First-principles data

According to DFT (r2SCAN), KNbO3 (Pm-3m) has an E_above_hull of 9 meV atom⁻¹, an energy of cohesion of 5.93 eV per atom and a mass density of 4.68 g/cm3. In experiments on KNbO3 (Pm-3m), the density is 4.634 g/cm³ (cubic perovskite, calculated from crystal structure). According to DFT (r2SCAN), MgSrH4 (Cmc2_1) has an E_above_hull of 0.0 meV atom⁻¹, an energy of cohesion of 2.63 eV per atom and a mass density of 2.59 g/cm3. According to r2SCAN+rVV10, C18H15Cl3CoN2 (P-1) has an E_above_hull of 171 meV atom⁻¹, an energy of cohesion of 5.08 eV per atom and a mass density of 1.71 g/cm3. At the r2SCAN+rVV10 level, SnInNaCl4 (P2_1/m) shows an E_above_hull of 128 meV atom⁻¹, an energy of cohesion of 3.11 eV per atom, a mass density of 3.10 g/cm3 and a ΔEf with SOC of -1.317 eV per atom. At the r2SCAN+rVV10 level, Li2NaAsSe4 (I-42m) shows an E_above_hull of 9 meV atom⁻¹, an energy of cohesion of 3.12 eV per atom and a mass density of 3.74 g/cm3. According to r2SCAN+rVV10, C6ON2S4F (Cmc2_1) has an E_above_hull of 339 meV atom⁻¹, an energy of cohesion of 5.13 eV per atom and a mass density of 2.28 g/cm3. At the DFT (r2SCAN) level, LiAgZrF6 (P-31c) shows an E_above_hull of 57 meV atom⁻¹, an energy of cohesion of 4.90 eV per atom and a mass density of 4.16 g/cm3. At the r2SCAN+rVV10 level, CuBaRbCl4 (P2_1/m) shows an E_above_hull of 29 meV atom⁻¹, an energy of cohesion of 3.89 eV per atom and a mass density of 3.65 g/cm3. At the r2SCAN+rVV10 level, Rb6BrCl2F3 (C2/m) shows an E_above_hull of 44 meV atom⁻¹, an energy of cohesion of 3.48 eV per atom and a mass density of 3.52 g/cm3. At the r2SCAN+rVV10 level, CuDy2RbSe4 (Cmcm) (remark: 4f levels left out) shows an E_above_hull of 0.0 meV atom⁻¹ and a mass density of 6.37 g/cm3. At the r2SCAN+U+rVV10 level, Cs2CoBr4 (P21/m) shows an E_above_hull of 6 meV atom⁻¹ and a mass density of 4.13 g/cm3. At the r2SCAN+rVV10 level, Sn2CdS3 (Imm2) shows an E_above_hull of 79 meV atom⁻¹, an energy of cohesion of 3.45 eV per atom, a mass density of 4.93 g/cm3 and a ΔEf with SOC of -0.523 eV per atom. According to DFT (r2SCAN), Mn2IrS4 (P4122) has an E_above_hull of 55 meV atom⁻¹, an energy of cohesion of 4.44 eV per atom, a mass density of 5.55 g/cm3 and a ΔEf with SOC of -0.809 eV per atom. According to r2SCAN+rVV10, Rb5Cs2O2Br3 (I4/mmm) has an E_above_hull of 10 meV atom⁻¹, an energy of cohesion of 2.91 eV per atom and a mass density of 3.81 g/cm3. At the DFT (r2SCAN) level, Tl4Mg3SnF12 (Im-3m) shows an E_above_hull of 55 meV atom⁻¹, an energy of cohesion of 4.17 eV per atom, a mass density of 6.80 g/cm3 and a ΔEf with SOC of -2.765 eV per atom. According to r2SCAN+rVV10, SnMgK2Se4 (I-42m) has an E_above_hull of 0.0 meV atom⁻¹, an energy of cohesion of 3.42 eV per atom, a mass density of 4.05 g/cm3 and a ΔEf with SOC of -1.178 eV per atom. According to r2SCAN+rVV10, C6H7BrO4 (P-1) has an E_above_hull of 231 meV atom⁻¹, an energy of cohesion of 4.68 eV per atom and a mass density of 2.02 g/cm3. At the r2SCAN+U level, NiLi5Cl8 (Cmmm) shows an E_above_hull of 46 meV atom⁻¹ and a mass density of 2.38 g/cm3. According to r2SCAN+U, Na2UMoO6 (P21/c) has an E_above_hull of 81 meV atom⁻¹ and a mass density of 6.24 g/cm3. At the r2SCAN+rVV10 level, C16H14O5 (P2_1) shows an E_above_hull of 206 meV atom⁻¹, an energy of cohesion of 5.15 eV per atom and a mass density of 1.40 g/cm3. According to r2SCAN+rVV10, C15H11N3O3 (P-1) has an E_above_hull of 355 meV atom⁻¹, an energy of cohesion of 5.18 eV per atom and a mass density of 1.54 g/cm3. According to DFT (r2SCAN), Rb2PbSi2O7 (C2/c) has an E_above_hull of 9 meV atom⁻¹, an energy of cohesion of 5.09 eV per atom, a mass density of 5.24 g/cm3 and a ΔEf with SOC of -2.273 eV per atom. At the DFT (r2SCAN) level, KLiZrO3 (Cmcm) shows an E_above_hull of 18 meV atom⁻¹, an energy of cohesion of 5.58 eV per atom and a mass density of 3.78 g/cm3. At the DFT (r2SCAN) level, OsSr2O5 (Pnma) shows an E_above_hull of 18 meV atom⁻¹, an energy of cohesion of 5.50 eV per atom, a mass density of 6.84 g/cm3 and a ΔEf with SOC of -2.268 eV per atom.